Simulation summary

r²SCAN+rVV10 gives K3NaSn4S6 (space group Cm) a calculated density of 3.40 g/cm^3 and a cohesive energy of the solid of 3.52 eV atom⁻¹.